First-principles data

Crystal & Symmetry & Case & Method & Remark & Result \\
\hline
Ba4SI3 & R-3m & - & r2SCAN & - & modulus of rigidity (G) 14 GPa; Young's modulus E 37 GPa \\
Zn6AuNi5 & Cmmm & - & r2SCAN & - & hyperbolic bandwidth 0.00 eV; mean interband ε″ (800–2500 nm) 20 \\
Sn3La4 & I-43d & - & HSE06 & - & phonon MFP at 50% of cumulative κL at 300 K from the HSE06 Boltzmann transport equation 17.5 nm; fractional four-phonon scattering rate Γ4/Γ_tot of heat-carrying phonons at 300 K from the HSE06 Boltzmann transport equation (BTE) 7.6 % \\
CsCu3S2 & P-3m1 & - & r2SCAN & - & formation energy from the elements -0.62 eV atom⁻¹ \\
In5GaP6 & C222 & - & DD-r2SCANH & - & theoretical largest gap near EF 1.675 eV; theoretical energy separation between the highest filled and lowest empty states 1.675 eV \\
Ni5CaSb3 & Cmcm & - & r2SCAN & - & hyperbolic bandwidth 0.00 eV; mean interband ε″ (800–2500 nm) 37 \\
BiAg2 & Fd-3m & - & r2SCAN & - & electric field gradient (EFG) Vzz at silver nuclei -10.6 ×10²¹ V/m²; silver electric field gradient (EFG) asymmetry parameter 0.00; electric field gradient (EFG) Vzz at bismuth nuclei 0.00 ×10²¹ V/m² \\
Y6C2Bi3 & I4/mmm & - & r2SCAN+rVV10 & - & ħω_p (intraband, unscreened) 1.98 eV; lowest bare plasma energy over all polarisations 0.88 eV; position of the lowest plasmon resonance 14.35 eV; opaque-surface solar absorptance α_sol 62 %; light transmittance τv of a 10 nm layer 35 %; hyperbolic bandwidth 0.00 eV \\
melt-quenched amorphous In2O3 & - & Pt at the In position (Pt_In) & HSE06 & this method missed its lab check; a learned potential made the glass & std. dev. over sites, vertical level vs. VBM, 0 → +1 0.21 eV; std. dev. over sites, vertical level vs. VBM, -1 → 0 0.35 eV \\
FeCo & Fd-3m & (111) surface & r2SCAN & - & surface formation energy 2.65 J/m2 \\
C6H4N3NaO3S & P21/c & - & r2SCAN+rVV10 & - & m*e (∥ layers) 4.3 m_0; electron DOS effective mass 3.8 m_0; conduction band effective density of states Nc at 300 K 1.8e+20 cm^-3; energy separation between the two lowest conduction bands 0.00 eV; effective mass of holes 17 m_0; effective hole mass in the layer plane 12 m_0 \\
Ru4Sc11 & Fm-3m & (311) face & r2SCAN & - & surface formation energy 1.56 J/m2 \\